| compound | space group | case | method | surface formation energy [J m⁻²] |
|---|---|---|---|---|
| ordered AgGa₀.₅Al₀.₅Te₂ | No. 82 | (1 0 2)-oriented surface | r2SCAN | 0.34 |
| Nb₁₁VB₂₃H | No. 8 | (1 0 2)-oriented surface | r2SCAN | 2.02 |